[PBEsol+DMFT] NbPt in Pmma: γ_el = 4.256 mJ/(mol K²)
[r²SCAN] intermetallic Ta4W3Mo4 in C2/m: E_above_hull = 76 meV per atom, atomisation energy per atom = 7.21 eV per atom, total DOS at the Fermi energy = 0.44 per eV per atom, γ_bare = 11.3 mJ/(mol K²), mass per unit volume = 15.23 g/cm³, spin-orbit-corrected formation energy per atom = -0.100 eV per atom
[r²SCAN] intermetallic V2CrGa in P4_2/mmc: E_above_hull = 42 meV per atom, atomisation energy per atom = 4.09 eV per atom, total DOS at the Fermi energy = 0.43 per eV per atom, γ_bare = 4.00 mJ/(mol K²), mass per unit volume = 6.68 g/cm³
[PBEsol+DMFT] strontium iridium cobalt oxide (SrIrCoO6) in P312: γ_el = 7.758 mJ/(mol K²)
[r²SCAN] Mg2Ir5GeB2 in P4/mbm: E_above_hull = 0.0 meV per atom, atomisation energy per atom = 6.08 eV per atom, total DOS at the Fermi energy = 0.12 per eV per atom, γ_bare = 2.8 mJ/(mol K²), mass per unit volume = 14.19 g/cm³, spin-orbit-corrected formation energy per atom = -0.520 eV per atom
[PET-OMAD-S (machine-learned potential)] In4PAs2Sb in P-4m2: lowest zone-centre optic mode frequency (negative when imaginary) = 39.00 cm-1, average linear CTE at room temperature = 5.073 ×10⁻⁶ K⁻¹, Grüneisen γ(300 K) = 0.588, C_p at room temperature = 189.76 J/(mol K), S at 298.15 K = 312.32 J/(mol K)
[PBEsol+DMFT] TiAs (titanium arsenide) in P6_3/mmc, +4.5% strain along the [11-20] axis, no transverse cell relaxation: γ_el = 2.824 mJ/(mol K²)
[r²SCAN] tantalum cobalt boride (Ta3Co5B2) in P4/mbm: lattice vibrational entropy at 50 K = 15 J/(mol K), lattice vibrational entropy at 100 K = 68 J/(mol K), lattice vibrational entropy at 200 K = 174 J/(mol K), lattice vibrational entropy at 298 K = 254 J/(mol K), lattice vibrational entropy at 600 K = 415 J/(mol K), lattice vibrational entropy at 1000 K = 539 J/(mol K)
[PBEsol+DMFT] lanthanum zirconium niobium germanide (La2ZrNbGe2) in Immm: γ_el = 15.192 mJ/(mol K²)
[r²SCAN] colquiriite-type LiSAF (LiSrAlF6): C_V,m at 50 K = 33.3 J/(mol K), C_V,m at 100 K = 80.1 J/(mol K), C_V,m at 200 K = 148.5 J/(mol K), C_V,m at 298 K = 181.8 J/(mol K), C_V,m at 600 K = 211.5 J/(mol K), C_V,m at 1000 K = 219.6 J/(mol K)
[r²SCAN] titanium sulfide (Ti7S12) in P-1: E_above_hull = 0.0 meV per atom, atomisation energy per atom = 5.17 eV per atom, total DOS at the Fermi energy = 0.44 per eV per atom, γ_bare = 19.8 mJ/(mol K²), mass per unit volume = 3.39 g/cm³
[r²SCAN] intermetallic Nb12AlSn3 in Pmmm: E_above_hull = 11 meV per atom, atomisation energy per atom = 5.88 eV per atom, total DOS at the Fermi energy = 1.40 per eV per atom, γ_bare = 53.0 mJ/(mol K²), mass per unit volume = 8.47 g/cm³, spin-orbit-corrected formation energy per atom = -0.225 eV per atom
[r²SCAN] intermetallic CoZn in Pmma: E_above_hull = 89 meV per atom, atomisation energy per atom = 3.07 eV per atom, total DOS at the Fermi energy = 0.67 per eV per atom, γ_bare = 3.16 mJ/(mol K²), mass per unit volume = 8.60 g/cm³
[harmonic phonons in HSE06 (as a correction to r2SCAN's, with PBEsol+U's Born charges)] monoclinic ferric arsenate (FeAsO4): lattice vibrational entropy at 298 K from HSE06 harmonic phonons = 109.8 J/(mol K), heat capacity at 298 K in the harmonic approximation (HSE06) = 106.8 J/(mol K), upper-to-lower edge frequency ratio of the lowest phonon band gap (HSE06, 1 if no gap) = 1.29, highest Γ-point phonon frequency without LO-TO splitting (HSE06) = 982 cm-1, HSE06 imaginary soft-mode frequency (most negative value, 0 if none) = 0 cm-1, lowest ω_opt(Γ) from HSE06 (< 0 if imaginary) = 87 cm-1 [experiment: FeAsO4 (phase not stated): standard entropy 161.54 J/(mol K) (298 K), heat capacity 117.05 J/(mol K) (298 K)]
[PBEsol+DMFT] intermetallic RuCo8 in I4/mmm: γ_el = 95.94 mJ/(mol K²)
[r²SCAN] intermetallic Ag3Au4Zn4 in P-1: E_above_hull = 32 meV per atom, atomisation energy per atom = 2.71 eV per atom, total DOS at the Fermi energy = 0.24 per eV per atom, γ_bare = 6.3 mJ/(mol K²), mass per unit volume = 12.71 g/cm³, spin-orbit-corrected formation energy per atom = -0.155 eV per atom
[r²SCAN] Ag6CrO8Si in I4_1/amd: lattice vibrational entropy at 50 K = 69 J/(mol K), lattice vibrational entropy at 100 K = 173 J/(mol K), lattice vibrational entropy at 200 K = 334 J/(mol K), lattice vibrational entropy at 298 K = 453 J/(mol K), lattice vibrational entropy at 600 K = 694 J/(mol K), lattice vibrational entropy at 1000 K = 890 J/(mol K)
[PBEsol+DMFT] BiNNiO in P4/nmm, at p = 12 GPa: γ_el = 2.312 mJ/(mol K²)
[r2SCAN+rVV10] amorphous Zn58Ga32Si10 oxide (remark: a learned potential made the glass): vibrational entropy (300 K) = 2.54 k_B per atom, zero-point vibrational energy = 68.2 meV per atom
[r²SCAN] ytterbium zinc oxide (YbZn3O4) in Cmmm: E_above_hull = 220 meV per atom, atomisation energy per atom = 4.11 eV per atom, total DOS at the Fermi energy = 0.50 per eV per atom, γ_bare = 9.44 mJ/(mol K²), mass per unit volume = 8.18 g/cm³, spin-orbit-corrected formation energy per atom = -1.890 eV per atom
[PBEsol+DMFT] intermetallic TiZn2 in P-3m1: γ_el = 5.580 mJ/(mol K²)
[r²SCAN] gallium vanadium sulfide (GaV4S8) in F-43m: lattice vibrational entropy at 50 K = 17 J/(mol K), lattice vibrational entropy at 100 K = 74 J/(mol K), lattice vibrational entropy at 200 K = 207 J/(mol K), lattice vibrational entropy at 298 K = 312 J/(mol K), lattice vibrational entropy at 600 K = 523 J/(mol K), lattice vibrational entropy at 1000 K = 684 J/(mol K)
[PBEsol+DMFT] intermetallic WFe2Ni in P4/mmm, (001) plane strained biaxially by -1.6%: γ_el = 17.912 mJ/(mol K²)
[r²SCAN] Y10Ge3Se7 in C2/m: E_above_hull = 0.0 meV per atom, atomisation energy per atom = 5.37 eV per atom, total DOS at the Fermi energy = 0.32 per eV per atom, γ_bare = 15.2 mJ/(mol K²), mass per unit volume = 5.62 g/cm³